First-principles data

compound & symmetry & method & remark & result \\
\hline
K3MgNp2O9 & P-3m1 & DFT (r2SCAN) & - & total spin moment 0.00 μB per formula unit \\
Pu2InGe & P4/mmm & DFT (LDA) & not the ground state & magnetic moment 0.00 μB/formula unit \\
Pd2TlPb3 & Fmm2 & DFT (r2SCAN) & - & net magnetic moment 0.00 μB per formula unit \\
calcite-type manganous carbonate & - & DFT (r2SCAN) & - & total magnetic moment per formula unit 0.00 μB \\
Co2Pt7 & Fmmm & r2SCAN+rVV10 & - & net magnetic moment 6.35 μB/formula unit \\
Ag2ZnF4 & I4/mmm & DFT (r2SCAN) & - & net magnetic moment 0.00 μB per formula unit \\
AgZn2InS4 & I-4 & hybrid DFT (HSE06) & - & net magnetic moment 0.00 μB/formula unit \\
ThPSe & P4/nmm & DFT (r2SCAN) & - & net magnetic moment 0.00 μB per formula unit \\